DFT results

r²SCAN+SOC predicts that AuCu2La in Cmcm has a density of electronic states g(E) within roughly 0.4 eV on either side of the Fermi level of 0.515 states/eV per atom and a mixing enthalpy with respect to P63/mmc LaAu3 and P63/mmc LaCu3 of -43.48 meV/atom. WC predicts that an Au atom occupying a Pd lattice site in In4CuPd in I422 (doped with 25% gold) has a density of electronic states g(E) within roughly 0.4 eV on either side of the Fermi level of 0.389 states/eV per atom. HSEsol gives Sn5AlZr10 in C2 (intermediate pair configuration) a density of electronic states g(E) within roughly 0.4 eV on either side of the Fermi level of 0.438 states/eV per atom. HSE06 gives neutral antisite Pd on the In sublattice in In4Pd4Mg5 in P-1 (supercell of 26 atoms) a density of electronic states g(E) within roughly 0.4 eV on either side of the Fermi level of 0.266 states/eV per atom. r²SCAN+SOC gives Pt substituting for Ca in CaTi2O4 in Cmcm (1 in 6) a density of electronic states g(E) within roughly 0.4 eV on either side of the Fermi level of 0.380 states/eV per atom. vdW-DF predicts that L12 Ir3Nb has a density of electronic states g(E) within roughly 0.4 eV on either side of the Fermi level of 0.480 states/eV per atom. r2SCAN gives TaNb5N6 in Amm2 a density of electronic states g(E) within roughly 0.4 eV on either side of the Fermi level of 0.119 states/eV per atom. PBEsol predicts that NiCo2Sc3 in P4/mmm has a density of electronic states g(E) within roughly 0.4 eV on either side of the Fermi level of 0.602 states/eV per atom, a spin polarization around the Fermi energy of 8.88 %, a highest Γ-point phonon frequency of the simulation cell of 298.2 cm⁻¹ and a largest local magnetic moment (spin contribution) of 0.464 Bohr magnetons. HSE06 gives a Cd atom occupying a Mg lattice site (site 2 of 3) in Pt6Mg5Ca in Cmmm (substituted fraction x = 1/15) a density of electronic states g(E) within roughly 0.4 eV on either side of the Fermi level of 0.197 states/eV per atom. HSEsol gives a W atom occupying a Ta lattice site in FeTa4P in P4/mcc (substituted fraction x = 1/16) a density of electronic states g(E) within roughly 0.4 eV on either side of the Fermi level of 0.494 states/eV per atom. LDA predicts that ZnMoN2 in P-6m2 has a density of electronic states g(E) within roughly 0.4 eV on either side of the Fermi level of 0.375 states/eV per atom. SCAN+rVV10 gives Ta3HfBe8 in Fmmm a density of electronic states g(E) within roughly 0.4 eV on either side of the Fermi level of 0.336 states/eV per atom.